First-principles data

- chalcopyrite AgGaS2 (I-42d): r²SCAN mean force-constant self-term for Ag 46 N/m, mean force-constant self-term for Ga 177 N/m, mean force-constant self-term for S 148 N/m
- LiH₂AsO₄ (Pna2₁, #33): r²SCAN mean force-constant self-term for Li 72 N/m, mean force-constant self-term for H 184 N/m, mean force-constant self-term for As 833 N/m, mean force-constant self-term for O 337 N/m